DFT results

| Formula | Space group | Method | Result |
|---|---|---|---|
| CdSe2Zn | Pmc21, orthorhombic | DFT-PBEsol | unit cell volume 201.4 Å³; number of formula units Z 2 |
| AuGeSc | P63mc, hexagonal | DFT-r2SCAN | volume of the conventional unit cell (6 atoms) 111.9 Å³; volume per atom 18.65 Å³ |
| TiRu5 | Cmmm | DFT-PBEsol | volume of the conventional unit cell 165.1 Å³; number of atoms in the cell 12; volume per atom 13.76 Å³ |
| MgNiC2 | P4/nmm | DFT-r2SCAN | unit cell volume 82.17 Å³; number of formula units Z 2 |
| NbP4 | P4/mmm, tetragonal | DFT-r2SCAN | volume of the unit cell (5 atoms) 83.17 Å³ |
| BaLa2Mg3 | P4/mmm, tetragonal | PET-MAD-S 1.6 (machine-learned potential) | cell volume V (Z = 1) 207.4 Å³ |
| BCu2GaSe4 | I-4, tetragonal | r2SCAN+rVV10 | volume of the conventional unit cell 305.3 Å³; number of atoms in the cell 16 |
| Ga2Sb4N3As3 | Pmm2 | PET-OMAD-S (machine-learned potential) | conventional cell volume 236.8 Å³; number of atoms in the cell 12 |
| CuORb | I4/mmm, tetragonal | SevenNet-0+D3(BJ) (machine-learned potential) | cell volume 514.7 Å³; number of formula units Z 8 |
| 3R-MoSe2 | R3m, rhombohedral | rev-vdW-DF2 | volume of the unit cell (hexagonal axes, 9 atoms) 184.4 Å³ |
| CaSn2As2 | R-3m | r2SCAN+rVV10 | cell volume (hexagonal axes) 388.9 Å³; number of formula units Z 3 |
| WMoCo6 | P-6m2 | DFT-PBE | conventional cell volume 92.16 Å³; number of formula units Z 1 |